DFT results

According to DFT (PBEsol), La2PTe [R-3m, no. 166] has a unit-cell volume (hexagonal axes, Z = 3) of 354.1 Å³ and a volume per atom of 29.51 Å³.
At the r2SCAN meta-GGA level, IrAsP [P21/c, no. 14] shows a unit-cell volume of 197.4 Å³ and a number of atoms in the cell of 12.